Calculated properties

Sc<sub>2</sub>Ni<sub>3</sub>RhSi<sub>4</sub> (P-4m2, tetragonal) by DFT (r2SCAN) => imaginary part of the interband dielectric function at 0.5 eV 32, imaginary part of the interband dielectric function at 0.75 eV 33, imaginary part of the interband dielectric function at 1 eV 22, imaginary part of the interband dielectric function at 1.25 eV 23, imaginary part of the interband dielectric function at 1.5 eV 21, imaginary part of the interband dielectric function at 2 eV 14
Au<sub>5</sub>CdAl<sub>2</sub> (Immm, orthorhombic) by DFT (r2SCAN) => imaginary part of the interband dielectric function at 0.5 eV 64, imaginary part of the interband dielectric function at 0.75 eV 43, imaginary part of the interband dielectric function at 1 eV 34, imaginary part of the interband dielectric function at 1.25 eV 31, imaginary part of the interband dielectric function at 1.5 eV 31, imaginary part of the interband dielectric function at 2 eV 12
MgZrCu (I4mm, tetragonal) by DFT (r2SCAN) => imaginary part of the interband dielectric function at 3 eV 13, imaginary part of the interband dielectric function at 5 eV 7.1
Ga<sub>5</sub>Al<sub>2</sub> (C2/c, monoclinic) by DFT (r2SCAN) => imaginary part of the interband dielectric function at 3 eV 10, imaginary part of the interband dielectric function at 5 eV 1.7
Fe<sub>7</sub>Ir (P4/mmm, tetragonal) by DFT (r2SCAN) => imaginary part of the interband dielectric function at 0.5 eV 57, imaginary part of the interband dielectric function at 0.75 eV 41, imaginary part of the interband dielectric function at 1 eV 34, imaginary part of the interband dielectric function at 1.25 eV 31, imaginary part of the interband dielectric function at 1.5 eV 27, imaginary part of the interband dielectric function at 2 eV 21
Ca<sub>3</sub>MgAg<sub>8</sub> (R3m, rhombohedral) by DFT (r2SCAN) => imaginary part of the interband dielectric function at 3 eV 3.8, imaginary part of the interband dielectric function at 5 eV 3.6
Pd3Cu4Ag (I4/mmm) by DFT (r2SCAN) => imaginary part of the interband dielectric function at 0.5 eV 20, imaginary part of the interband dielectric function at 0.75 eV 29, imaginary part of the interband dielectric function at 1 eV 40, imaginary part of the interband dielectric function at 1.25 eV 34, imaginary part of the interband dielectric function at 1.5 eV 26, imaginary part of the interband dielectric function at 2 eV 16
Y<sub>6</sub>SnAs<sub>2</sub>Te<sub>3</sub> (C2/m, monoclinic) by r2SCAN+rVV10 => imaginary part of the interband dielectric function at 3 eV 7.8, imaginary part of the interband dielectric function at 5 eV 9.7
MgCu<sub>5</sub>Al<sub>7</sub> (Imm2, orthorhombic) by DFT (r2SCAN) => imaginary part of the interband dielectric function at 0.5 eV 93, imaginary part of the interband dielectric function at 0.75 eV 81, imaginary part of the interband dielectric function at 1 eV 67, imaginary part of the interband dielectric function at 1.25 eV 46, imaginary part of the interband dielectric function at 1.5 eV 37, imaginary part of the interband dielectric function at 2 eV 37
Ni<sub>4</sub>InSb (Cmcm, orthorhombic) by DFT (r2SCAN) => imaginary part of the interband dielectric function at 0.5 eV 59, imaginary part of the interband dielectric function at 0.75 eV 63, imaginary part of the interband dielectric function at 1 eV 64, imaginary part of the interband dielectric function at 1.25 eV 40, imaginary part of the interband dielectric function at 1.5 eV 33, imaginary part of the interband dielectric function at 2 eV 18
YZr<sub>4</sub>S<sub>8</sub> (R-3m, rhombohedral) by DFT (r2SCAN) => imaginary part of the interband dielectric function at 3 eV 6.5, imaginary part of the interband dielectric function at 5 eV 5.6
Y<sub>3</sub>Cu<sub>2</sub>Si<sub>3</sub> (Cmcm, orthorhombic) by DFT (r2SCAN) => imaginary part of the interband dielectric function at 3 eV 9.1, imaginary part of the interband dielectric function at 5 eV 9.4
Mg<sub>2</sub>GaAl<sub>2</sub> (Cmmm, orthorhombic) by DFT (r2SCAN) => imaginary part of the interband dielectric function at 3 eV 8.7, imaginary part of the interband dielectric function at 5 eV 1.6
V<sub>2</sub>CrNi (P4/mmm, tetragonal) by DFT (r2SCAN) => imaginary part of the interband dielectric function at 0.5 eV 79, imaginary part of the interband dielectric function at 0.75 eV 47, imaginary part of the interband dielectric function at 1 eV 38, imaginary part of the interband dielectric function at 1.25 eV 33, imaginary part of the interband dielectric function at 1.5 eV 26, imaginary part of the interband dielectric function at 2 eV 23
Mg2Zr3Rh3 (P63/mcm) by DFT (r2SCAN) => imaginary part of the interband dielectric function at 3 eV 14, imaginary part of the interband dielectric function at 5 eV 8.9
Y<sub>5</sub>ScIr<sub>6</sub> (Cmmm, orthorhombic) by DFT (r2SCAN) => imaginary part of the interband dielectric function at 3 eV 7.5, imaginary part of the interband dielectric function at 5 eV 12
Zr<sub>2</sub>CrPt (P4/mmm, tetragonal) by DFT (r2SCAN) => imaginary part of the interband dielectric function at 3 eV 16, imaginary part of the interband dielectric function at 5 eV 11
La<sub>3</sub>Ge<sub>3</sub>Cl<sub>2</sub> (C2/m, monoclinic) by r2SCAN+rVV10 => imaginary part of the interband dielectric function at 3 eV 11, imaginary part of the interband dielectric function at 5 eV 6.4
LaY2Ir9 (R-3m) by DFT (r2SCAN) => imaginary part of the interband dielectric function at 3 eV 18, imaginary part of the interband dielectric function at 5 eV 8.0
SrRh4B (P6/mmm) by DFT (r2SCAN) => imaginary part of the interband dielectric function at 0.5 eV 74, imaginary part of the interband dielectric function at 0.75 eV 57, imaginary part of the interband dielectric function at 1 eV 46, imaginary part of the interband dielectric function at 1.25 eV 36, imaginary part of the interband dielectric function at 1.5 eV 30, imaginary part of the interband dielectric function at 2 eV 23
CuIn<sub>2</sub>S<sub>4</sub> (Fd-3m, cubic) by DFT (r2SCAN) => imaginary part of the interband dielectric function at 0.5 eV 21, imaginary part of the interband dielectric function at 0.75 eV 5.0, imaginary part of the interband dielectric function at 1 eV 5.2, imaginary part of the interband dielectric function at 1.25 eV 1.5, imaginary part of the interband dielectric function at 1.5 eV 0.84, imaginary part of the interband dielectric function at 2 eV 0.57
Ti<sub>2</sub>Si (P6<sub>3</sub>/mmc, hexagonal) by DFT (r2SCAN) => imaginary part of the interband dielectric function at 0.5 eV 83, imaginary part of the interband dielectric function at 0.75 eV 57, imaginary part of the interband dielectric function at 1 eV 44, imaginary part of the interband dielectric function at 1.25 eV 34, imaginary part of the interband dielectric function at 1.5 eV 28, imaginary part of the interband dielectric function at 2 eV 21
Sc<sub>4</sub>Zn<sub>3</sub>Si (R-3m, rhombohedral) by DFT (r2SCAN) => imaginary part of the interband dielectric function at 0.5 eV 19, imaginary part of the interband dielectric function at 0.75 eV 20, imaginary part of the interband dielectric function at 1 eV 16, imaginary part of the interband dielectric function at 1.25 eV 27, imaginary part of the interband dielectric function at 1.5 eV 26, imaginary part of the interband dielectric function at 2 eV 20
BiMo<sub>6</sub>Se<sub>8</sub> (R-3, rhombohedral) by DFT (r2SCAN) => imaginary part of the interband dielectric function at 0.5 eV 8.0, imaginary part of the interband dielectric function at 0.75 eV 14, imaginary part of the interband dielectric function at 1 eV 25, imaginary part of the interband dielectric function at 1.25 eV 15, imaginary part of the interband dielectric function at 1.5 eV 12, imaginary part of the interband dielectric function at 2 eV 10